Compound	Space group	Case	Functional	Remark	Result
ZnBe3Se4	P-43m, no. 215	Li-on-Zn substitution (Li_Zn), in the growth that favours it most	r2SCAN with HSE06 band edges	further charges may be stable	defect formation enthalpy with the Fermi energy at midgap -0.29 eV
Ge31Ga11Se48Te10 glass	-	-	r2SCAN+rVV10	a learned potential made the glass	density ρ 4.75 g/cm³
YAu2InGa	P4/nmm, no. 129	-	r2SCAN	-	Y-site V_zz 3.10 ×10²¹ V/m²; electric field gradient asymmetry η at the yttrium nucleus 0.00; In-site V_zz -2.98 ×10²¹ V/m²; electric field gradient asymmetry η at the indium nucleus 0.00; absolute value of the nuclear quadrupole coupling constant of indium 55.6 MHz; highest NQR transition frequency for In 9.26 MHz
half-Heusler MgAuSn	-	-	PET-OMat-S (machine-learned potential)	-	ΔH_f -0.44 eV/atom
Heusler LiNi2Ge	-	-	r2SCAN	-	imaginary part of the interband dielectric function at 0.5 eV 21; imaginary part of the interband dielectric function at 0.75 eV 9.1; imaginary part of the interband dielectric function at 1 eV 9.1; imaginary part of the interband dielectric function at 1.25 eV 9.9; imaginary part of the interband dielectric function at 1.5 eV 11; imaginary part of the interband dielectric function at 2 eV 11
LaN (100) grown on KMnF3 (100)	-	-	r2SCAN+rVV10	-	ideal work of separation 1.11 J m-2; smallest cross-interface atomic separation 2.07 Å; interface dipole -0.712 eV
Mg5CdO6	C2/m, no. 12	interstitial H (H_i), in the growth that favours it most	r2SCAN with HSE06 band edges	-	defect formation energy ΔH_D,q (q = +1, E_F = E_V) -0.59 eV; defect formation energy ΔH_D,q (q = -1, E_F = E_V) 7.28 eV
In3Al2N5	Cmc21	-	r2SCAN	-	ΔH_f -0.69 eV/atom
CsLiReCl6	P312, no. 149	-	HSE06	-	calculated energy band gap 3.13 eV
KMg4As3	R-3m	-	r2SCAN+rVV10	-	K-site V_zz -1.30 ×10²¹ V/m²; electric field gradient asymmetry η at the potassium nucleus 0.00; absolute value of the nuclear quadrupole coupling constant of potassium 1.89 MHz; highest NQR transition frequency for K 0.947 MHz
MgRuNbO6	P4_2nm, no. 102	-	r2SCAN + spin-orbit coupling	-	magnetic anisotropy energy density -0.87 MJ/m³; magneto-crystalline anisotropy energy E_MCA -0.54 meV per magnetic atom
NaGaNb(PO4)3	R3c, no. 161	-	r2SCAN	-	effective mass of electrons 5.90 m0
Cs2ZnPdCl6	I4/mmm, no. 139	-	r2SCAN+rVV10	-	atomic volume 26.9 Å3/atom
BaPt5Ge2	Immm, no. 71	-	the RPA on the bulk modulus (on r2SCAN's orbitals)	-	B_RPA 149 GPa
Zn2In2Sn	P4/mbm, no. 127	-	r2SCAN	-	worst-axis ρ_0λ 9.89 ×10⁻¹⁶ Ω m²
SrCo4Sb12	Im-3, no. 204	-	r2SCAN	-	DOS(E_F) (with SOC) 0.34 per eV per atom
γ-NaAlO2	-	at 600 K	r2SCAN	-	lattice thermal conductivity κ_L of an individual 100 nm crystallite along the a axis 2.1 W/(m K); grain-interior phonon thermal conductivity parallel to b at 100 nm grain size 2.1 W/(m K); intragranular κ_lat along the c axis (grain size 100 nm) 3.0 W/(m K)
Na4Pu3HfS8	R-3m, no. 166	-	r2SCAN	-	ħω_p 0.56 eV; r.m.s. Fermi speed 0.72 ×10⁵ m/s; λ × ρ_0 136 ×10⁻¹⁶ Ω m²; lowest free-carrier plasma energy 0.28 eV; maximum plasma frequency 0.65 eV; product of resistivity and electron mean free path along the most favourable axis 99.5 ×10⁻¹⁶ Ω m²
Y2Pt9In	P4/mmm, no. 123	-	r2SCAN	-	absorption cross section per unit volume of a small sphere in water from 400 to 700 nm 10 μm²/μm³; absorption cross section per unit volume of a small sphere in water from 700 to 1350 nm 5.2 μm²/μm³
KCu2RuBr8	P-1, no. 2	-	r2SCAN+rVV10	-	conduction-band effective mass along a 0.85 m0; m_e* (11° from [001]) 11 m0; electron effective mass at 6° from the normal to the ac plane 34 m0
double perovskite Sr2EuSbO6	-	-	r2SCAN	-	Sr-site V_zz -4.92 ×10²¹ V/m²; electric field gradient asymmetry η at the strontium nucleus 0.15; absolute value of the nuclear quadrupole coupling constant of strontium 36.3 MHz; highest NQR transition frequency for Sr 6.04 MHz; Sb-site V_zz 1.13 ×10²¹ V/m²; electric field gradient asymmetry η at the antimony nucleus 0.98
CoAlAm3S7	P6_3, no. 173	-	r2SCAN	-	Co-site V_zz 0.75 ×10²¹ V/m²; electric field gradient asymmetry η at the cobalt nucleus 0.00; absolute value of the nuclear quadrupole coupling constant of cobalt 7.64 MHz; highest NQR transition frequency for Co 1.64 MHz; Al-site V_zz 0.00 ×10²¹ V/m²
Ca4Ni4Ga	C2/m, no. 12	-	r2SCAN	-	elastic constant C11 73.0 GPa; elastic constant C12 41.0 GPa; elastic constant C13 39.2 GPa; elastic constant C22 108 GPa; elastic constant C23 42.1 GPa; elastic constant C33 103 GPa
Ba2MgGa2As4	C2/m, no. 12	-	HSE06	-	calculated minimum direct energy gap 0.79 eV; calculated energy gap including spin-orbit interaction 0.46 eV
AgMg2InS4	Cm, no. 8	-	TASK	-	calculated TASK band gap indirectness (E_dir − E_g) 0.03 eV
InB3As4	R3m, no. 160	at 10 GPa	PBEsol+SOC	-	density of states N(E) averaged over approximately E_F ± 0.2 eV 0.202 states/eV per atom
NbV7B8	C2, no. 5	+3% biaxial strain in the (001) plane, other dimensions held	r2SCAN	-	calculated energy band gap 0.00 eV
Ba2PtSe	R-3m, no. 166	-	r2SCAN+rVV10	-	Ba-site V_zz 0.68 ×10²¹ V/m²; electric field gradient asymmetry η at the barium nucleus 0.00; absolute value of the nuclear quadrupole coupling constant of barium 3.86 MHz; highest NQR transition frequency for Ba 1.93 MHz; Se-site V_zz 1.59 ×10²¹ V/m²; electric field gradient asymmetry η at the selenium nucleus 0.00
HfC on top of AlGaAs2 (001)	-	-	r2SCAN with HSE06 band edges	this method failed a lab check: a barrier's change between two contacts on one III–V crystal; this method failed a lab check: a barrier's change between two nitrides or other such compounds on Si or Ge	φ_Bn 0.55 eV; φ_Bp 1.19 eV
O3-KCrO2	-	-	r2SCAN+U and HSE06	-	wavenumber of the most intense infrared band 427 cm^-1; band strength A of the most intense IR absorption 1867 km/mol; sum of IR intensities 2320 km/mol; highest polar LO phonon frequency 646 cm^-1
wolframite-type MgMoO4	-	-	HSE06	-	lowest Γ-point phonon frequency excluding acoustic modes (imaginary reported as negative) 104.6 cm^-1
Hf4GaN2	Cmcm, no. 63	-	r2SCAN	-	absorption cross section per unit volume of a small sphere in water from 400 to 700 nm 16 μm²/μm³; absorption cross section per unit volume of a small sphere in water from 700 to 1350 nm 5.7 μm²/μm³